Simulation summary

ordered AlAs0.5P0.5 [P-4m2] was studied in HSE06 + SOC, where its S (undoped, τ ∝ 1/DOS, 900 K) equals -950 μV K⁻¹.